DFT results

Q: What does r2SCAN+U give for Mn3Cr(PO4)4 (Pm, monoclinic)?
A: The E above hull is 23 meV/atom and the crystallographic density D_x is 3.67 g/cm³.

Task: estimate the r2SCAN+rVV10 result for CaYbI4 (P2/m).
Answer: E above hull 2 meV/atom, cohesion energy 3.51 eV per atom, crystallographic density D_x 5.00 g/cm³ and formation energy with SOC -1.756 eV per atom

Q: What does r2SCAN+rVV10 give for C15H12O5 (P-1, triclinic)?
A: The E above hull is 258 meV/atom, the cohesion energy is 5.20 eV per atom and the crystallographic density D_x is 1.57 g/cm³.

Q: What does r2SCAN+rVV10 give for C4H5CdClN2O3 (P21/c, monoclinic)?
A: The E above hull is 164 meV/atom, the cohesion energy is 4.58 eV per atom and the crystallographic density D_x is 2.61 g/cm³.

Task: estimate the r2SCAN+U+rVV10 result for MnH2F6 (C2/c, monoclinic).
Answer: E above hull 33 meV/atom and crystallographic density D_x 2.97 g/cm³

Task: estimate the r2SCAN+rVV10 result for thallium cerium chloride (Tl2CeCl6) (P21/c, monoclinic).
Answer: E above hull 18 meV/atom, cohesion energy 3.73 eV per atom, crystallographic density D_x 4.73 g/cm³ and formation energy with SOC -1.805 eV per atom

Task: estimate the r²SCAN result for Rb3Sc(AsO4)2 (P-3m1).
Answer: E above hull 0.0 meV/atom, cohesion energy 4.65 eV per atom and crystallographic density D_x 4.21 g/cm³

Q: What does r2SCAN+rVV10 give for C16H14BaO8 (C2/c)?
A: The E above hull is 186 meV/atom, the cohesion energy is 5.22 eV per atom and the crystallographic density D_x is 1.92 g/cm³.

Task: estimate the r2SCAN+rVV10 result for cesium lithium hafnium antimonide (Cs2LiHfSb2) (Ibam, orthorhombic).
Answer: E above hull 1 meV/atom, cohesion energy 3.22 eV per atom, crystallographic density D_x 5.37 g/cm³ and formation energy with SOC -0.646 eV per atom

Task: estimate the r²SCAN result for LaCu2O4 (I41/a).
Answer: E above hull 0.0 meV/atom and crystallographic density D_x 6.51 g/cm³

Q: What does r2SCAN+rVV10 give for Th2H2TeS2 (R-3m, rhombohedral)?
A: The E above hull is 47 meV/atom, the cohesion energy is 5.26 eV per atom, the crystallographic density D_x is 7.20 g/cm³ and the formation energy with SOC is -1.539 eV per atom.

Task: estimate the r²SCAN result for rubidium calcium cadmium fluoride (RbCaCdF6) (Imma, orthorhombic).
Answer: E above hull 85 meV/atom, cohesion energy 3.87 eV per atom and crystallographic density D_x 3.85 g/cm³

Task: estimate the r²SCAN result for barium iridium oxide (Ba5Ir2O10) (C2221, orthorhombic).
Answer: E above hull 0.0 meV/atom, cohesion energy 5.30 eV per atom, crystallographic density D_x 7.37 g/cm³ and formation energy with SOC -2.207 eV per atom

Q: What does r2SCAN+U give for CuPtF6 (Cc)?
A: The E above hull is 0.0 meV/atom, the crystallographic density D_x is 6.47 g/cm³ and the formation energy with SOC is -1.697 eV per atom.

Task: estimate the r²SCAN result for samarium orthoantimonate (P21/c, monoclinic) (remark: 4f levels left out).
Answer: E above hull 0.0 meV/atom, crystallographic density D_x 7.16 g/cm³ and formation energy with SOC -2.581 eV per atom

Q: What does r2SCAN+rVV10 give for FrH2Cl (Pmmn, orthorhombic)?
A: The E above hull is 40 meV/atom, the crystallographic density D_x is 4.40 g/cm³ and the formation energy with SOC is -1.096 eV per atom.

Q: What does r2SCAN+U give for BaYCuFeO5 (P4mm, tetragonal)?
A: The E above hull is 0.0 meV/atom and the crystallographic density D_x is 6.10 g/cm³.

Task: estimate the r²SCAN result for strontium rhodium phosphide (SrRh2P2) (P3221, trigonal).
Answer: E above hull 0.0 meV/atom, cohesion energy 4.99 eV per atom and crystallographic density D_x 6.39 g/cm³

Q: What does r²SCAN give for silver copper sulfide (AgCu3S2) (Ibam, orthorhombic)?
A: The E above hull is 92 meV/atom, the cohesion energy is 3.54 eV per atom and the crystallographic density D_x is 5.28 g/cm³.

Task: estimate the r2SCAN+rVV10 result for Fr2TaAt6 (I4/mmm).
Answer: E above hull 0.0 meV/atom, crystallographic density D_x 7.55 g/cm³ and formation energy with SOC -0.751 eV per atom

Q: What does r²SCAN give for Ba3Sc2O5F2 (I4/mmm)?
A: The E above hull is 0.0 meV/atom, the cohesion energy is 6.17 eV per atom and the crystallographic density D_x is 5.39 g/cm³.

Task: estimate the r²SCAN result for Gd3Sb5O12 (I-43m, cubic).
Answer: E above hull 0.0 meV/atom, cohesion energy 5.31 eV per atom, crystallographic density D_x 6.55 g/cm³ and formation energy with SOC -2.356 eV per atom

Q: What does r2SCAN+rVV10 give for C10H8CoN2S2 (C2/c, monoclinic)?
A: The E above hull is 228 meV/atom, the cohesion energy is 5.07 eV per atom and the crystallographic density D_x is 1.71 g/cm³.

Q: What does r²SCAN give for cesium zinc hydride (Cs2ZnH4) (Pnma, orthorhombic)?
A: The E above hull is 0.0 meV/atom, the cohesion energy is 2.08 eV per atom and the crystallographic density D_x is 3.72 g/cm³.